First-principles data

Compound & Symmetry & Theory & Result & observed \\
\hline
TlLa$_2$Cl$_7$ (thallium lanthanum chloride) & C2/m & r2SCAN+rVV10 & energy above the ground-state hull 110 meV atom⁻¹; E$_{coh}$ per atom 4.44 eV atom⁻¹; volumetric mass density 3.62 g/cm^3; DFT+SOC formation energy -2.421 eV atom⁻¹ & - \\
Mg$_4$P$_6$N$_{12}$Se & I$\bar{4}$3m & r2SCAN meta-GGA & energy above the ground-state hull 0.0 meV atom⁻¹; E$_{coh}$ per atom 4.79 eV atom⁻¹; volumetric mass density 3.04 g/cm^3 & - \\
K4Sr2TiAs4 & Cc & r2SCAN+rVV10 & energy above the ground-state hull 0.0 meV atom⁻¹; E$_{coh}$ per atom 3.22 eV atom⁻¹; volumetric mass density 3.24 g/cm^3 & - \\
C$_{10}$H$_{14}$N$_2$O$_3$ & P$\bar{1}$ & r2SCAN+rVV10 & energy above the ground-state hull 255 meV atom⁻¹; E$_{coh}$ per atom 4.61 eV atom⁻¹; volumetric mass density 1.44 g/cm^3 & - \\
K$_4$BaGe$_3$O$_9$ & C2 & r2SCAN meta-GGA & energy above the ground-state hull 5 meV atom⁻¹; E$_{coh}$ per atom 4.60 eV atom⁻¹; volumetric mass density 3.70 g/cm^3 & - \\
AgCuBr2 & Cm & r2SCAN+rVV10 & energy above the ground-state hull 76 meV atom⁻¹; E$_{coh}$ per atom 2.89 eV atom⁻¹; volumetric mass density 5.38 g/cm^3 & - \\
LiMoF6 & C2/m & r2SCAN+U & energy above the ground-state hull 0.0 meV atom⁻¹; volumetric mass density 3.32 g/cm^3 & - \\
Mg$_2$TeSe & P3m1 & r2SCAN+rVV10 & energy above the ground-state hull 35 meV atom⁻¹; E$_{coh}$ per atom 3.43 eV atom⁻¹; volumetric mass density 3.58 g/cm^3; DFT+SOC formation energy -1.211 eV atom⁻¹ & - \\
Pb$_2$GdSbO$_6$ & C2/m & r2SCAN meta-GGA & energy above the ground-state hull 40 meV atom⁻¹; E$_{coh}$ per atom 4.94 eV atom⁻¹; volumetric mass density 8.95 g/cm^3; DFT+SOC formation energy -1.946 eV atom⁻¹ & - \\
Cs$_4$PuF$_{10}$ (cesium plutonium fluoride) & C2/m & r2SCAN+U & energy above the ground-state hull 22 meV atom⁻¹; volumetric mass density 4.71 g/cm^3 & - \\
Mg$_3$As$_2$ (magnesium arsenide) & R$\bar{3}$c & r2SCAN meta-GGA & energy above the ground-state hull 69 meV atom⁻¹; E$_{coh}$ per atom 2.90 eV atom⁻¹; volumetric mass density 3.28 g/cm^3 & Mg3As2 (cubic, Ia-3): density = 3.148 g/cm³ (298 K) \\
FeN (iron nitride) & Pmmn & r2SCAN meta-GGA & energy above the ground-state hull 96 meV atom⁻¹; E$_{coh}$ per atom 4.78 eV atom⁻¹; volumetric mass density 4.94 g/cm^3 & - \\
C$_6$I$_2$F$_4$ & P2$_1$/c & r2SCAN+rVV10 & energy above the ground-state hull 348 meV atom⁻¹; E$_{coh}$ per atom 4.89 eV atom⁻¹; volumetric mass density 3.36 g/cm^3; DFT+SOC formation energy -0.498 eV atom⁻¹ & - \\
Cm$_2$SiCl$_2$ & P$\bar{3}$m1 & r2SCAN+rVV10 & energy above the ground-state hull 44 meV atom⁻¹; E$_{coh}$ per atom 4.83 eV atom⁻¹; volumetric mass density 7.22 g/cm^3; total magnetic moment 0.00 μB per formula unit; DFT+SOC formation energy -1.659 eV atom⁻¹ & - \\
KGeICl2 & P21/m & r2SCAN+rVV10 & energy above the ground-state hull 15 meV atom⁻¹; E$_{coh}$ per atom 3.12 eV atom⁻¹; volumetric mass density 3.30 g/cm^3; DFT+SOC formation energy -1.302 eV atom⁻¹ & - \\
C$_3$H$_{10}$I$_3$NO$_3$Pb & C2 & r2SCAN+rVV10 & energy above the ground-state hull 78 meV atom⁻¹; E$_{coh}$ per atom 3.83 eV atom⁻¹; volumetric mass density 3.62 g/cm^3; DFT+SOC formation energy -0.613 eV atom⁻¹ & - \\
Ba$_3$(UO$_2$)$_2$(As$_2$O$_7$)(AsO$_4$)$_2$ & C2/c & r2SCAN meta-GGA & energy above the ground-state hull 0.0 meV atom⁻¹; E$_{coh}$ per atom 5.40 eV atom⁻¹; volumetric mass density 5.58 g/cm^3; DFT+SOC formation energy -2.458 eV atom⁻¹ & - \\
SeF$_4$ & P2$_1$2$_1$2$_1$ & r2SCAN+rVV10 & energy above the ground-state hull 0.0 meV atom⁻¹; E$_{coh}$ per atom 3.08 eV atom⁻¹; volumetric mass density 3.54 g/cm^3 & - \\
Na$_4$CoBr$_6$ (sodium cobalt bromide) & Cc & r2SCAN+U+rVV10 & energy above the ground-state hull 76 meV atom⁻¹; volumetric mass density 3.15 g/cm^3 & - \\
Cu$_2$Ge$_3$Te$_4$ & C2/m & r2SCAN+rVV10 & energy above the ground-state hull 125 meV atom⁻¹; E$_{coh}$ per atom 3.35 eV atom⁻¹; volumetric mass density 6.55 g/cm^3; DFT+SOC formation energy 0.043 eV atom⁻¹ & - \\
CaMnO$_2$Br & C2/m & r2SCAN+U & energy above the ground-state hull 21 meV atom⁻¹; volumetric mass density 3.97 g/cm^3 & - \\
C$_{13}$H$_{17}$Cl$_2$NO & P2$_1$ & r2SCAN+rVV10 & energy above the ground-state hull 164 meV atom⁻¹; E$_{coh}$ per atom 4.61 eV atom⁻¹; volumetric mass density 1.43 g/cm^3 & - \\
CsCrUO$_6$(OH)·H$_2$O & P2$_1$/c & r2SCAN meta-GGA & energy above the ground-state hull 0.0 meV atom⁻¹; E$_{coh}$ per atom 4.90 eV atom⁻¹; volumetric mass density 4.29 g/cm^3; DFT+SOC formation energy -2.095 eV atom⁻¹ & - \\
LiTiF5 & Immm & r2SCAN meta-GGA & energy above the ground-state hull 34 meV atom⁻¹; E$_{coh}$ per atom 5.04 eV atom⁻¹; volumetric mass density 2.75 g/cm^3 & - \\
KH$_3$P$_2$O$_6$ & P2$_1$/c & r2SCAN meta-GGA & energy above the ground-state hull 50 meV atom⁻¹; E$_{coh}$ per atom 4.44 eV atom⁻¹; volumetric mass density 2.18 g/cm^3 & - \\
GaCr2VO6 & R3 & r2SCAN+U & energy above the ground-state hull 21 meV atom⁻¹; volumetric mass density 5.41 g/cm^3 & - \\
HfPN$_3$ & C2/c & r2SCAN meta-GGA & energy above the ground-state hull 0.0 meV atom⁻¹; E$_{coh}$ per atom 6.06 eV atom⁻¹; volumetric mass density 7.72 g/cm^3; DFT+SOC formation energy -1.231 eV atom⁻¹ & - \\
filled skutterudite UFe4P12 & - & r2SCAN meta-GGA & energy above the ground-state hull 0.0 meV atom⁻¹; E$_{coh}$ per atom 4.36 eV atom⁻¹; volumetric mass density 5.95 g/cm^3; DFT+SOC formation energy -0.544 eV atom⁻¹ & - \\
KYZnCl$_6$ (potassium yttrium zinc chloride) & P$\bar{3}$1c & r2SCAN+rVV10 & energy above the ground-state hull 38 meV atom⁻¹; E$_{coh}$ per atom 3.83 eV atom⁻¹; volumetric mass density 2.67 g/cm^3 & - \\
NaPuW2O8 & I-4 & r2SCAN+U & energy above the ground-state hull 0.0 meV atom⁻¹; volumetric mass density 7.90 g/cm^3 & - \\
La$_3$SI$_7$ & P3m1 & r2SCAN+rVV10 & energy above the ground-state hull 99 meV atom⁻¹; E$_{coh}$ per atom 4.15 eV atom⁻¹; volumetric mass density 4.54 g/cm^3; DFT+SOC formation energy -1.781 eV atom⁻¹ & - \\
Pb$_5$Cu(SeO$_3$)$_4$Cl$_4$ & C2/c & r2SCAN meta-GGA & energy above the ground-state hull 0.0 meV atom⁻¹; E$_{coh}$ per atom 3.73 eV atom⁻¹; volumetric mass density 6.17 g/cm^3; DFT+SOC formation energy -1.071 eV atom⁻¹ & density = 6.011 g/cm³ (sarrabusite, monoclinic, calculated from X-ray cell) \\